Computed values

| Crystal | Symmetry | Method | Result | experimental value |
|---|---|---|---|---|
| La2Au3InAl4 | #115 | r2SCAN | energy above the convex hull 0.0 meV per atom; cohesive energy (E_coh) 4.26 eV atom⁻¹; Fermi-level density of states 0.38 per eV per atom; band value of the electronic specific heat coefficient 8.9 mJ/(mol K²); density 8.50 g cm⁻³; heat of formation with spin-orbit effects included -0.802 eV atom⁻¹ | - |
| Sr2Cu2Al | R-3m | r2SCAN+rVV10 | energy above the convex hull 25 meV per atom; cohesive energy (E_coh) 3.34 eV atom⁻¹; Fermi-level density of states 0.65 per eV per atom; band value of the electronic specific heat coefficient 7.60 mJ/(mol K²); density 3.81 g cm⁻³ | - |
| La2ScCu2 | #127 | r2SCAN | energy above the convex hull 97 meV per atom; cohesive energy (E_coh) 4.02 eV atom⁻¹; Fermi-level density of states 1.01 per eV per atom; band value of the electronic specific heat coefficient 11.90 mJ/(mol K²); density 6.08 g cm⁻³ | - |
| GdY2Pd3In3 | #38 | r2SCAN | energy above the convex hull 0.0 meV per atom; cohesive energy (E_coh) 4.42 eV atom⁻¹; Fermi-level density of states 0.67 per eV per atom; band value of the electronic specific heat coefficient 14.13 mJ/(mol K²); density 8.41 g cm⁻³ | - |
| Ta3VMo2 | #123 | r2SCAN | energy above the convex hull 44 meV per atom; cohesive energy (E_coh) 6.77 eV atom⁻¹; Fermi-level density of states 0.82 per eV per atom; band value of the electronic specific heat coefficient 11.58 mJ/(mol K²); density 13.15 g cm⁻³; heat of formation with spin-orbit effects included -0.142 eV atom⁻¹ | - |
| Sc4AuGaC2 | #187 | r2SCAN | energy above the convex hull 72 meV per atom; cohesive energy (E_coh) 5.37 eV atom⁻¹; Fermi-level density of states 0.50 per eV per atom; band value of the electronic specific heat coefficient 9.36 mJ/(mol K²); density 5.78 g cm⁻³; heat of formation with spin-orbit effects included -0.671 eV atom⁻¹ | - |
| Mn7V(PO4)12 | #1 | r2SCAN+U | energy above the convex hull 72 meV per atom; Fermi-level density of states 0.31 per eV per atom; band value of the electronic specific heat coefficient 50.3 mJ/(mol K²); density 3.37 g cm⁻³ | - |
| YbCuGe | #194 | r2SCAN | energy above the convex hull 16 meV per atom; cohesive energy (E_coh) 3.88 eV atom⁻¹; Fermi-level density of states 1.58 per eV per atom; band value of the electronic specific heat coefficient 11.16 mJ/(mol K²); density 8.95 g cm⁻³; heat of formation with spin-orbit effects included -0.633 eV atom⁻¹ | YbCuGe (hexagonal): Sommerfeld coefficient 1.35 mJ/(mol K²) (specific heat), density 9.49 g/cm³ (298 K) |